Simulation summary

TaNd₃N₄ (No. 15) was studied in r2SCAN, where its volume of the unit cell (Z = 4) equals 477.1 Å³ and its volume per atom equals 14.91 Å³. Within PET-MAD-S 1.6 (machine-learned potential), In₂Au₄Sb (No. 166) is found to have a volume of the unit cell (hexagonal axes, Z = 3) of 465.2 Å³. TiNbC₂ (No. 123) was studied in MACE-MPA-0 (machine-learned potential), where its volume of the unit cell (4 atoms) equals 43.20 Å³. Ni₂SiSe₄ (No. 227) was studied in PBEsol, where its volume of the unit cell (56 atoms) equals 1033 Å³.